Computed values

monoclinic AgMoSr2O6 [C2/m] | PET-OMat-S (machine-learned potential) | conventional cell volume 284.8 Å³ | number of atoms in the cell 20
Au4In3Sb3 [P3m1] | DFT (r2SCAN) | conventional cell volume (Z = 1) 242.0 Å³
rhombohedral RhSc [R-3m] | PET-OMAD-S (machine-learned potential) | conventional cell volume (hexagonal axes) 96.76 Å³ | number of atoms in the cell 6
Ba2NbSnO6 [P4/mmm] | DFT-PBE | conventional cell volume 148.5 Å³ | number of atoms in the cell 10 | volume per atom 14.85 Å³
LaMnCuGe2 [P4/nmm] | DFT (r2SCAN) | conventional cell volume 189.4 Å³ | number of formula units Z 2
Li2Ca3Mg2F12 [I41/acd] | DFT (r2SCAN) | conventional cell volume (152 atoms) 1864 Å³
triclinic AgNaAs2S4 [P1] | DFT (r2SCAN) | conventional cell volume 177.0 Å³ | number of atoms in the cell 8
CsSnClBr2 [P4/mmm] | MACE-MPA-0+D3(BJ) (machine-learned potential) | conventional cell volume (Z = 1) 186.6 Å³
pyrite-type OsSe2 | HSEsol | conventional cell volume (Z = 4) 205.2 Å³
orthorhombic MoW [Cmme] | EAM (force field) | conventional cell volume 126.2 Å³ | number of formula units Z 4 | volume per atom 15.78 Å³
monoclinic AuAgSr2O4 [C2/m] | MACE-MPA-0+D3(BJ) (machine-learned potential) | conventional cell volume 250.6 Å³ | number of atoms in the cell 16 | volume per atom 15.66 Å³
tetragonal CoRh2Fe [I-4m2] | MACE-MPA-0 (machine-learned potential) | conventional cell volume (Z = 2) 104.7 Å³
Hf2SSe2Te [P3m1] | HSE06+D3(BJ) | conventional cell volume 144.9 Å³ | number of formula units Z 1
tetragonal Pd5MnSi [P4/mmm] | MACE-MPA-0 (machine-learned potential) | conventional cell volume 107.8 Å³ | number of formula units Z 1
tetragonal Ba2Fe3O8 [I-42m] | hybrid DFT (HSE06) | conventional cell volume 968.2 Å³ | number of atoms in the cell 52 | volume per atom 18.62 Å³
tetragonal Ag4ScCa2Ge3 [P-4m2] | DFT-PBEsol | conventional cell volume (10 atoms) 205.4 Å³ | volume per atom 20.54 Å³